Ag2Sb2SeS5 in Cm / BLYP (remark: doubtful: it includes the strain energy of another functional's geometry) / mixing enthalpy with respect to Cmcm AgSbSe3 and Cmcm AgSbS3: 4.902 meV/atom